AuAg<sub>3</sub> in C2/m was studied in PET-OMat-S (machine-learned potential), where its cell volume V (8 atoms) equals 142.7 Å³.

Within DFT-PBE, ilmenite-type zinc metatitanate is found to have a cell volume V (hexagonal axes, Z = 6) of 319.4 Å³.